With MACE-MPA-0+D3(BJ) (machine-learned potential), we obtain for ZnMgSi2O6 (space group C2/c, No. 15) a volume of the conventional unit cell of 443.0 Å³ and a number of formula units Z of 4.
Calculations on ilmenite-type calcium metastannate with HSE06 yield a unit cell volume (hexagonal axes, Z = 6) of 402.6 Å³.
With r²SCAN, we obtain for VMoO6H (space group P1, No. 1) a unit cell volume (9 atoms) of 102.6 Å³ and a volume per atom of 11.40 Å³.
Calculations on LiScNiSi (space group F-43m) with HSE06 yield a volume of the unit cell of 209.3 Å³ and a number of formula units Z of 4.
With r²SCAN, we obtain for LiAlAsO4F (space group P-1, No. 2) a unit cell volume (16 atoms) of 166.6 Å³ and a volume per atom of 10.41 Å³.
With r²SCAN, we obtain for TaRuCo (space group P63/mmc) a cell volume V (Z = 2) of 81.61 Å³ and a volume per atom of 13.60 Å³.
Calculations on GaIn3S4Te2 (space group Cm, No. 8) with PBEsol yield a unit cell volume (20 atoms) of 568.5 Å³.
With LDA, we obtain for Ge7C (space group Pmn21) a cell volume of 302.7 Å³ and a number of formula units Z of 2.